DFT results

Crystal  Space group  System  Theory  Remark  Result
Sr4SbAsO  I4mm  Sb vacancy  r2SCAN+rVV10 with HSE06 band edges  -  unpaired electron number in the q = +2 state 1; unpaired electron number in the q = +1 state 0.00
CaMgSi  Pnma  Co on the Mg site  r2SCAN with HSE06 band edges  -  unpaired electron number in the q = 0 state 3; unpaired electron number in the q = -1 state 2
CdSnF$_{6}$  R$\bar{3}$  Cd antisite on the Sn site  r2SCAN with HSE06 band edges  further charges may be stable  unpaired electron number in the q = 0 state 2; unpaired electron number in the q = -1 state 1; unpaired electron number in the q = -2 state 0.00
Cs2RbGe2Br7  C2/m  interstitial Ge  r2SCAN+rVV10 with HSE06 band edges  further charges may be stable  unpaired electron number in the q = +2 state 0.00; unpaired electron number in the q = +1 state 1; unpaired electron number in the q = 0 state 0.00
Ba4RhSbO8  Cmmm  Sb vacancy  r2SCAN with HSE06 band edges  further charges may be stable  unpaired electron number in the q = -1 state 4; unpaired electron number in the q = -2 state 3; unpaired electron number in the q = -3 state 2
Y2TeSe2  Immm  Se on Te's site  r2SCAN+rVV10 with HSE06 band edges  -  unpaired electron number in the q = +1 state 1; unpaired electron number in the q = 0 state 0.00
beta-Ga2O3  C2/m  Cr on Ga's site, site 4i at 0.34 0 0.19  r2SCAN with HSE06 band edges  -  unpaired electron number in the q = +2 state 1; unpaired electron number in the q = +1 state 2; unpaired electron number in the q = 0 state 3
La(CN$_{2}$)Cl  P2$_{1}$/m  Cl monovacancy  r2SCAN with HSE06 band edges  -  unpaired electron number in the q = +1 state 0.00; unpaired electron number in the q = 0 state 1; unpaired electron number in the q = -1 state 0.00
In2Ti2O7  C2/m  Ti vacancy  r2SCAN with HSE06 band edges  further charges may be stable  unpaired electron number in the q = +3 state 1; unpaired electron number in the q = +2 state 0.00; unpaired electron number in the q = +1 state 1; unpaired electron number in the q = 0 state 0.00; unpaired electron number in the q = -1 state 1; unpaired electron number in the q = -2 state 0.00
Ruddlesden-Popper Sr$_{2}$TiO$_{4}$  I4/mmm  Sr monovacancy  r2SCAN with HSE06 band edges  -  unpaired electron number in the q = +3 state 1; unpaired electron number in the q = +2 state 0.00; unpaired electron number in the q = +1 state 1; unpaired electron number in the q = 0 state 0.00; unpaired electron number in the q = -2 state 0.00
BaLa$_{2}$Sc$_{2}$O$_{7}$  P4$_{2}$/mnm  Zr on the Sc site  r2SCAN with HSE06 band edges  further charges may be stable  unpaired electron number in the q = +1 state 0.00; unpaired electron number in the q = 0 state 1
elpasolite Cs2NaScF6  Fm-3m  O on F's site  r2SCAN with HSE06 band edges  -  unpaired electron number in the q = +2 state 1; unpaired electron number in the q = +1 state 2; unpaired electron number in the q = 0 state 1; unpaired electron number in the q = -1 state 0.00
Ba$_{3}$Sn$_{2}$  P4$_{3}$2$_{1}$2  B on the Sn site  r2SCAN with HSE06 band edges  -  unpaired electron number in the q = +1 state 2; unpaired electron number in the q = 0 state 1; unpaired electron number in the q = -1 state 0.00
Ca$_{2}$HfO$_{4}$  Pbam  interstitial Hf  r2SCAN with HSE06 band edges  further charges may be stable  unpaired electron number in the q = +4 state 0.00; unpaired electron number in the q = +2 state 0.00; unpaired electron number in the q = +1 state 1
LiNbO2  R3m  O vacancy, site 3a at 0 0 0.59  r2SCAN with HSE06 band edges  -  unpaired electron number in the q = 0 state 0.00; unpaired electron number in the q = -1 state 1